Computed values

formula, symmetry, system, method, remark, result, measured
TaPd2Zn, "P4/mmm, no. 123", -, PBEsol+DMFT, -, Sommerfeld coefficient 3.944 mJ/(mol K²), -
PbInBr3, "P21/m, no. 11", -, r2SCAN+rVV10, -, vibrational contribution to the entropy at 50 K 77.0 J/(mol K); vibrational contribution to the entropy at 100 K 148.5 J/(mol K); vibrational contribution to the entropy at 200 K 230.5 J/(mol K); vibrational contribution to the entropy at 298 K 279.5 J/(mol K); vibrational contribution to the entropy at 600 K 366.0 J/(mol K); vibrational contribution to the entropy at 1000 K 429.5 J/(mol K), -
IrRhNi2, "I-4m2, no. 119", "(100) surface plane, t_film = 3.6 Å", PBEsol+DMFT, -, Sommerfeld coefficient 43.28 mJ/(mol K²), -
fluorite-type AuAl2, -, -, r2SCAN, -, electron-phonon coupling strength 0.35; share of the total EPC constant due to the three lowest-frequency phonon branches 39 %; critical temperature for superconductivity 0.00 K; superconducting Tc from anisotropic theory 0.00 K; γ (with electron-phonon mass enhancement) 2.8 mJ/(K² mol of formula units); spin-summed density of states at the Fermi energy 0.29 per eV per atom, "superconducting temperature = 0.145 K (zero field, SRD1000 reference sample), Sommerfeld coefficient = 3.03 mJ/(mol K²) (CaF2 type, low-temperature calorimetry)"
Ba2MgIn2, C2/m, -, r2SCAN, -, E above hull 35 meV per atom; crystal binding energy relative to isolated atoms 2.58 eV atom⁻¹; DOS at E_F 0.69 per eV per atom; band-structure Sommerfeld coefficient γ_band 8.20 mJ/(mol K²); D_calc 4.80 g cm⁻³, -
HfRuRhAl, "F-43m, no. 216", -, PBEsol+DMFT, -, Sommerfeld coefficient 0.616 mJ/(mol K²), -
Ca2Pd4GaAs3, "P-4m2, no. 115", -, r2SCAN, -, E above hull 69 meV per atom; crystal binding energy relative to isolated atoms 4.00 eV atom⁻¹; DOS at E_F 0.51 per eV per atom; band-structure Sommerfeld coefficient γ_band 12.0 mJ/(mol K²); D_calc 7.06 g cm⁻³, -
Fe8Ir, I4/mmm, -, r2SCAN, -, E above hull 6 meV per atom; crystal binding energy relative to isolated atoms 5.02 eV atom⁻¹; DOS at E_F 0.67 per eV per atom; band-structure Sommerfeld coefficient γ_band 14.31 mJ/(mol K²); D_calc 9.67 g cm⁻³; formation energy per atom including spin-orbit coupling -0.080 eV atom⁻¹, -
Ba8CuSi16, "Pm, no. 6", -, r2SCAN, -, E above hull 31 meV per atom; crystal binding energy relative to isolated atoms 4.21 eV atom⁻¹; DOS at E_F 0.16 per eV per atom; band-structure Sommerfeld coefficient γ_band 9.2 mJ/(mol K²); D_calc 3.71 g cm⁻³, -
Ca2AuGa2, "C2/m, no. 12", -, r2SCAN, -, E above hull 46 meV per atom; crystal binding energy relative to isolated atoms 3.31 eV atom⁻¹; DOS at E_F 0.58 per eV per atom; band-structure Sommerfeld coefficient γ_band 6.80 mJ/(mol K²); D_calc 5.95 g cm⁻³; formation energy per atom including spin-orbit coupling -0.668 eV atom⁻¹, -
TaAlGe, "Fdd2, no. 43", -, "a learned potential, harmonic, at constant volume, without any electrons' part, on a structure that the potential relaxed and DFT didn't", -, "constant-volume heat capacity C_V at 298 K (MLIP, harmonic approximation) 68.4 J/(mol K)", -
ScTiSnN, "P-3m1, no. 164", -, r2SCAN, -, E above hull 49 meV per atom; crystal binding energy relative to isolated atoms 5.46 eV atom⁻¹; DOS at E_F 0.42 per eV per atom; band-structure Sommerfeld coefficient γ_band 3.96 mJ/(mol K²); D_calc 5.98 g cm⁻³; formation energy per atom including spin-orbit coupling -1.274 eV atom⁻¹, -
V2RuGa, F-43m, -, r2SCAN, -, E above hull 13 meV per atom; crystal binding energy relative to isolated atoms 5.03 eV atom⁻¹; DOS at E_F 0.34 per eV per atom; band-structure Sommerfeld coefficient γ_band 3.20 mJ/(mol K²); D_calc 8.26 g cm⁻³, -
BiNiSe, "Pmn21, no. 31", -, r2SCAN, -, E above hull 12 meV per atom; crystal binding energy relative to isolated atoms 3.40 eV atom⁻¹; DOS at E_F 0.48 per eV per atom; band-structure Sommerfeld coefficient γ_band 3.39 mJ/(mol K²); D_calc 9.22 g cm⁻³; formation energy per atom including spin-orbit coupling -0.219 eV atom⁻¹, -
MgTiRhTl, "F-43m, no. 216", -, PET-OMAD-S (machine-learned potential), -, lowest optical phonon frequency at Γ (imaginary shown as negative) 140.3 1/cm; average linear CTE at 300 K 16.93 ppm/K; Gruneisen gamma at 300 K 2.737; constant-pressure heat capacity (Cp) at 300 K 97.20 J/(mol K); entropy at 298.15 K 145.96 J/(mol K), -
Sc6Rh2Sn, "Immm, no. 71", -, r2SCAN, -, E above hull 35 meV per atom; crystal binding energy relative to isolated atoms 4.95 eV atom⁻¹; DOS at E_F 0.73 per eV per atom; band-structure Sommerfeld coefficient γ_band 15.57 mJ/(mol K²); D_calc 5.14 g cm⁻³; formation energy per atom including spin-orbit coupling -0.688 eV atom⁻¹, -
CaNiAsN, "P4/nmm, no. 129", "(100) surface plane, t_film = 7.3 Å", PBEsol+DMFT, -, Sommerfeld coefficient 2.876 mJ/(mol K²), -
NbRh4Pt4, "I4/mmm, no. 139", -, r2SCAN, -, E above hull 0.0 meV per atom; crystal binding energy relative to isolated atoms 6.03 eV atom⁻¹; DOS at E_F 0.81 per eV per atom; band-structure Sommerfeld coefficient γ_band 17.10 mJ/(mol K²); D_calc 16.1 g cm⁻³; formation energy per atom including spin-orbit coupling -0.357 eV atom⁻¹, -
AlP, "P42/mnm, no. 136", -, r2SCAN, -, vibrational contribution to the entropy at 50 K 2.2 J/(mol K); vibrational contribution to the entropy at 100 K 9.6 J/(mol K); vibrational contribution to the entropy at 200 K 27.2 J/(mol K); vibrational contribution to the entropy at 298 K 42.2 J/(mol K); vibrational contribution to the entropy at 600 K 73.6 J/(mol K); vibrational contribution to the entropy at 1000 K 98.2 J/(mol K), "AlP (zincblende, F-43m): standard entropy = 47.3 J/(mol K) (298.15 K)"
Nb4SnSiC2, "P-6m2, no. 187", -, r2SCAN, -, E above hull 85 meV per atom; crystal binding energy relative to isolated atoms 6.65 eV atom⁻¹; DOS at E_F 0.51 per eV per atom; band-structure Sommerfeld coefficient γ_band 9.68 mJ/(mol K²); D_calc 7.56 g cm⁻³; formation energy per atom including spin-orbit coupling -0.543 eV atom⁻¹, -
Co8N, "Fm-3m, no. 225", strained +4.5% in shear between [001] and [110], PBEsol+DMFT, -, Sommerfeld coefficient 154.08 mJ/(mol K²), -
MgSb2Se4, R-3m, -, "a learned potential, harmonic, on a structure that the potential relaxed and DFT didn't", -, MLIP ratio of the top to the bottom of the first phonon gap (1 if gapless) 1; zero-point vibrational energy (ZPVE) from a machine-learning interatomic potential 23.5 meV per atom; vibrational entropy at 298 K by a learned potential 283.5 J/(mol K), -
Sr2InSn4, "P21/m, no. 11", -, r2SCAN, -, E above hull 83 meV per atom; crystal binding energy relative to isolated atoms 3.17 eV atom⁻¹; DOS at E_F 0.39 per eV per atom; band-structure Sommerfeld coefficient γ_band 6.44 mJ/(mol K²); D_calc 5.87 g cm⁻³; formation energy per atom including spin-orbit coupling -0.448 eV atom⁻¹, -
glassy Hf0.74La0.17Si0.09O1.915, -, -, r2SCAN+rVV10, a learned potential made the glass, vibrational entropy at 300 K 2.49 k_B per atom; E_ZPE 68.0 meV per atom, -
SrMg5In2, "Immm, no. 71", -, r2SCAN, -, E above hull 18 meV per atom; crystal binding energy relative to isolated atoms 2.11 eV atom⁻¹; DOS at E_F 0.35 per eV per atom; band-structure Sommerfeld coefficient γ_band 6.64 mJ/(mol K²); D_calc 3.42 g cm⁻³, -
Ni14PdPt, "Amm2, no. 38", -, r2SCAN, -, E above hull 46 meV per atom; crystal binding energy relative to isolated atoms 4.66 eV atom⁻¹; DOS at E_F 0.88 per eV per atom; band-structure Sommerfeld coefficient γ_band 33.1 mJ/(mol K²); D_calc 10.31 g cm⁻³; formation energy per atom including spin-orbit coupling 0.022 eV atom⁻¹, -
Nb4AlC2, "P63/mmc, no. 194", -, "r2SCAN, harmonic", -, "upper-to-lower edge frequency ratio of the lowest phonon band gap (r2SCAN, 1 if no gap) 1.16; zero-point energy (r2SCAN) 61.1 meV per atom; vibrational contribution to the entropy at 298 K using the r²SCAN functional 142.8 J/(mol K)", -
WMo3Te2Se2S4, "P3m1, no. 156", -, r2SCAN+rVV10, -, vibrational contribution to the entropy at 50 K 25 J/(mol K); vibrational contribution to the entropy at 100 K 90 J/(mol K); vibrational contribution to the entropy at 200 K 222 J/(mol K); vibrational contribution to the entropy at 298 K 323 J/(mol K); vibrational contribution to the entropy at 600 K 520 J/(mol K); vibrational contribution to the entropy at 1000 K 670 J/(mol K), -
Y2Sc2CBr4Cl, "C2/m, no. 12", -, r2SCAN+rVV10, -, E above hull 19 meV per atom; crystal binding energy relative to isolated atoms 4.94 eV atom⁻¹; DOS at E_F 0.35 per eV per atom; band-structure Sommerfeld coefficient γ_band 8.3 mJ/(mol K²); D_calc 4.47 g cm⁻³, -
MnGaTaO6, P42nm, -, r2SCAN+U, -, vibrational contribution to the entropy at 50 K 6.3 J/(mol K); vibrational contribution to the entropy at 100 K 29.7 J/(mol K); vibrational contribution to the entropy at 200 K 90.9 J/(mol K); vibrational contribution to the entropy at 298 K 148.5 J/(mol K); vibrational contribution to the entropy at 600 K 279.9 J/(mol K); vibrational contribution to the entropy at 1000 K 387.9 J/(mol K), -
CaCu5-type YCu5, -, -, r2SCAN, -, constant-volume heat capacity at 50 K 45.0 J/(mol K); constant-volume heat capacity at 100 K 99.6 J/(mol K); constant-volume heat capacity at 200 K 133.8 J/(mol K); constant-volume heat capacity at 298 K 142.2 J/(mol K); constant-volume heat capacity at 600 K 147.6 J/(mol K); constant-volume heat capacity at 1000 K 148.8 J/(mol K), -
NiCuAs2, "P-3m1, no. 164", -, PBEsol+DMFT, -, Sommerfeld coefficient 3.576 mJ/(mol K²), -